First-principles data

## ZrNb3(PO4)6 (R3, rhombohedral)
r²SCAN results
convex hull distance ΔE_hull: 0.0 meV atom⁻¹
E_coh: 6.04 eV per atom
crystallographic density Dx: 3.14 g/cm³

## MgGaAlS4 (Imma)
r²SCAN results
convex hull distance ΔE_hull: 42 meV atom⁻¹
E_coh: 4.05 eV per atom
crystallographic density Dx: 3.15 g/cm³

## ordered TiI1.5Br0.5 (Pmn21, orthorhombic)
r2SCAN+U+rVV10 results
convex hull distance ΔE_hull: 10 meV atom⁻¹
crystallographic density Dx: 4.67 g/cm³
energy of formation including the spin-orbit interaction: -1.106 eV per atom

## RuO(PO4) (C2/c, monoclinic)
r²SCAN results
convex hull distance ΔE_hull: 7 meV atom⁻¹
E_coh: 5.07 eV per atom
crystallographic density Dx: 4.32 g/cm³

## C3H8NaO6P (P21/c, monoclinic)
r2SCAN+rVV10 results
convex hull distance ΔE_hull: 176 meV atom⁻¹
E_coh: 4.37 eV per atom
crystallographic density Dx: 1.86 g/cm³

## Rb2NaVOF5 (I4mm)
r2SCAN+U results
convex hull distance ΔE_hull: 0.0 meV atom⁻¹
crystallographic density Dx: 3.96 g/cm³

## Li5NCl2 (R-3m, rhombohedral)
r²SCAN results
convex hull distance ΔE_hull: 0.0 meV atom⁻¹
E_coh: 3.18 eV per atom
crystallographic density Dx: 1.83 g/cm³

## CuSeO3 (P21/m, monoclinic)
r2SCAN+rVV10 results
convex hull distance ΔE_hull: 34 meV atom⁻¹
E_coh: 3.87 eV per atom
crystallographic density Dx: 4.61 g/cm³